Simulation summary

| Compound | Space group | Functional | Transverse elastic wave velocity in the polycrystal [km/s] | Debye temperature from elastic constants [K] |
|---|---|---|---|---|
| Mg3Hf3Cu3ZnIn2 | Imm2 | PET-MAD-S 1.6 (machine-learned potential) | 2.165 | 276.5 |
| Ag2CuIr3Sc6 | #71 | PET-OMat-S (machine-learned potential) | 2.214 | 283.1 |
| LaHTeS | Pm | HSE | 1.782 | 198.0 |
| MgZnSe2 | #1 | PET-OMAD-S (machine-learned potential) | 2.071 | 239.4 |